Calculated properties

At the r2SCAN level, SrNi₆In₆ (Immm, no. 71) shows a worst-axis resistivity scaling figure of merit ρ_0 × λ of 27.3 ×10⁻¹⁶ Ω m².

At the r2SCAN level, Pt₂Au₃ (R3̄m, no. 166) shows an E_form of 0.03 eV/atom.

According to PBEsol, NbFe₂AlC₂ (P6₃/mmc, no. 194) has a net magnetization of 0.00 μB per atom.

At the r2SCAN level, Na₅CuF₈ (Cmmm, no. 65) shows a Cu-site V_zz of 2.49 ×10²¹ V/m², a (V_xx − V_yy)/V_zz at the Cu site of 0.13, a Cu NQCC (absolute value) of 13.3 MHz and a Cu NQR frequency ν_NQR (highest line) of 6.65 MHz.

At the EAM (force field) level, WPt₄Cu₃ (I4/mmm, no. 139) shows a lowest zone-centre optic mode frequency (negative when imaginary) of 77.44 1/cm.

At the r2SCAN level, NASICON-type Ti₄Sn(PO₄)₆ shows an average partial charge on titanium by Bader partitioning of 2.47 e, an average partial charge on tin by Bader partitioning of 1.61 e, an average partial charge on phosphorus by Bader partitioning of 3.91 e and an average partial charge on oxygen by Bader partitioning of -1.46 e.

At the r²SCAN+rVV10 level, Na₄NdSm₃Se₈ (R3̄m, no. 166) shows an electron effective mass in the ab plane of 0.47 m0 and a m_e*[001] of 0.66 m0.

According to r²SCAN+rVV10, from the elastic constants, full-Heusler Sr₂AuBi has a polycrystalline longitudinal sound velocity of 3.03 km s⁻¹, a polycrystalline shear wave velocity v_s of 1.73 km s⁻¹ and an elastic Debye temperature of 180 K.

According to vdW-DF3-opt2, monoclinic CrS (remark: in its own antiferromagnetic order) has a net magnetization of 0.00 μB per atom.

According to r²SCAN+rVV10, La₆PtCl₁₁ (C2/m, no. 12) has an electron effective mass at 4° from the c axis of 0.98 m0, a m_e* at 4° from the (100) plane normal of 6.2 m0 and an electron mass parallel to the b-axis of 8.1 m0.

According to r²SCAN+D3(BJ), C₁₀H₄F₃NO₂S (P2₁/c, no. 14) (6 GPa) has a theoretical energy band gap of 2.81 eV.

At the r²SCAN+rVV10 level, CaY₂Te₄ (P2/m, no. 10) shows a volume per atom of 34.2 Å3/atom.

At the r2SCAN level, HfV3Mo2Ge4 (Amm2) shows an E_form of -0.26 eV/atom.

At the r²SCAN with hybrid band edges level, Ta₀.₉Ga₀.₁O₂.₄/single-layer WSe₂ (remark: a learned potential made the glass; this method failed its lab check) shows a conduction band step from WSe₂ to Ta₀.₉Ga₀.₁O₂.₄ of 0.244 eV and a valence band step from Ta₀.₉Ga₀.₁O₂.₄ to WSe₂ of 3.649 eV.

At the r2SCAN level, Y₃GeS₂ (Immm, no. 71) shows an electronic DOS at the Fermi energy of 0.26 per eV per atom.

According to r2SCAN, Ru5PtAl6 (C2/m) has a volume per atom of 13.3 Å3/atom.

At the r2SCAN level, Sb₃P₅O₁₄ (P1̄, no. 2) (remark: doubtful) shows a m_e* of 3.04 m0.

At the r²SCAN+rVV10 level, Ba2BiAlTe5 (Cmc21) shows an Al NQCC (absolute value) of 4.17 MHz and an Al NQR frequency ν_NQR (highest line) of 1.22 MHz.

According to HISS, InGa3AlSb5 (R3m) (+1% biaxial strain in the (0001) plane) has a theoretical energy band gap of 0.77 eV.

At the r2SCAN level, Li8TaNb7O24 (R3) shows a mean vibrational wavenumber of the Li sublattice of 331 1/cm, a mean vibrational wavenumber of the Ta sublattice of 173 1/cm, a mean vibrational wavenumber of the Nb sublattice of 250 1/cm and a mean vibrational wavenumber of the O sublattice of 434 1/cm.

At the r2SCAN level, MnPu2N2Te2 (C2/m) shows a Mn-projected spin moment magnitude from a calculation with spin-orbit coupling of 3.53 Bohr magnetons, a Pu-projected spin moment magnitude from a calculation with spin-orbit coupling of 3.73 Bohr magnetons, a N-projected spin moment magnitude from a calculation with spin-orbit coupling of 0.17 Bohr magnetons and a spin contribution to the total magnetic moment with SOC of 12.70 μB per formula unit.

According to r²SCAN+rVV10, Mg(0001)/LaScO₃(001) (orthorhombic perovskite type) has a vertical distance across the interface of 1.70 Å.

At the r2SCAN level, Pd₃PtCu₃ (R3̄, no. 148) shows a Re(ε) at 633 nm of -12 and a dielectric loss factor ε″ at 633 nm wavelength of 19.

According to r2SCAN, NbPd₇Pt₄ (P1̄, no. 2) has a volume per atom of 15.2 Å3/atom.